Computed values

AgAuCu4Ga2Te8 (Imm2) by r2SCAN+SOC (remark: doubtful: it includes the strain energy of another functional's geometry) → mixing enthalpy with respect to Amm2 AuCu2GaTe4 and Amm2 AgCu2GaTe4 -0.267 meV per atom